{"formula": "barium metasilicate (BaSiO3)", "sg": "P212121", "case": "Si 2p core level, reference: silicon, in space group 227", "xc": "r²SCAN", "core-level binding energy referenced to the VBM [eV]": 99.22, "chemical shift of the core level [eV]": 0.43, "initial-state contribution to the core-level shift [eV]": -1.85, "final-state screening contribution to the chemical shift [eV]": 2.29}
{"formula": "MgCd4SSe4", "sg": "R3m", "xc": "vdW-DF-C09", "effective mass of electrons [m₀]": 0.09}
{"formula": "hR24-WB3", "sg": "R-3m", "xc": "r²SCAN", "incompressibility [GPa]": 300}
{"formula": "In2Te2Se", "sg": "Cc", "xc": "AMSET without the carriers' screening of phonons (r2SCAN's bands fitted to HSE06's, with spin-orbit coupling)", "relative contribution of polar optical phonons to electron scattering in the pure crystal at 600 K [%]": 96, "AMSET peak σS² along the most favourable axis divided by σS² along the least favourable axis at equal n-type doping and 600 K": 2.9, "AMSET-calculated best-axis power factor (PF) at 600 K, maximized over electron concentration [μW/(cm K²)]": 19.3, "AMSET n-type conductivity at 600 K for n = 10¹⁹ cm⁻³ [S/cm]": 136, "electron mobility at n = 10¹⁹ cm⁻³ and 600 K (AMSET) [cm²/(V s)]": 85}
{"formula": "Ba2Sr4As3O2", "sg": "I4/mmm", "xc": "r2SCAN+rVV10", "G [GPa]": 23.0, "Young's modulus E [GPa]": 59.3, "Poisson's ratio ν": 0.29, "mass per unit volume [g/cm^3]": 4.73, "bulk modulus (K) [GPa]": 46.5, "elastic anisotropy index Aᵁ": 0.47}
{"formula": "ScIn2AlO6", "sg": "R3", "xc": "r²SCAN", "convex hull distance ΔE_hull [meV per atom]": 64, "energy of cohesion [eV atom⁻¹]": 5.60, "mass per unit volume [g/cm^3]": 5.88}
{"formula": "Tb3CuSnS7", "sg": "P63", "xc": "r²SCAN", "C11 [GPa]": 117, "C12 [GPa]": 41.3, "C13 [GPa]": 49.7, "C33 [GPa]": 76.9, "C44 [GPa]": 32.4}
{"formula": "Sr3Ga2P4", "sg": "C2/c", "case": "Fe_Ga center", "xc": "r2SCAN with HSE06 band edges", "number of unpaired spins in charge state +1": 4, "number of unpaired spins in charge state 0": 5, "number of unpaired spins in charge state -1": 4, "number of unpaired spins in charge state -2": 3}